Simulation summary

Compound, Symmetry, Theory, Unit cell volume [Å³], Number of formula units Z, Volume per atom [Å³]
Ag1 F6 Ni1, "P2_1/c, #14", r2SCAN+U, 198.2, 2, 12.39